Simulation summary

Within DFT-PBE, CaMg₂Sb₂ [P3̄m1] is found to have a cell volume (Z = 1) of 144.4 Å³.
KAlF₄ [Cmcm] was studied in DFT (r2SCAN), where its cell volume (24 atoms) equals 327.8 Å³.
fluorite-type PtAl₂ was studied in DFT (r2SCAN), where its cell volume (Z = 4) equals 205.8 Å³.
Within DFT-PBE, PdPtSbBi [P3m1] is found to have a cell volume of 91.24 Å³ and a number of atoms in the cell of 4.
Sn2HgN2 [P4mm] was studied in PET-OMAD-S (machine-learned potential), where its cell volume equals 98.17 Å³ and its number of formula units Z equals 1.
Zr₂PdS₆ [P1̄] was studied in rev-vdW-DF2, where its cell volume equals 180.9 Å³, its number of atoms in the cell equals 9 and its volume per atom equals 20.10 Å³.
Within MEAM (force field), VPd₃ [Fmmm] is found to have a cell volume (16 atoms) of 232.1 Å³.
W [Im-3m] was studied in GFN1-xTB (tight binding), where its cell volume equals 34.16 Å³ and its number of atoms in the cell equals 2.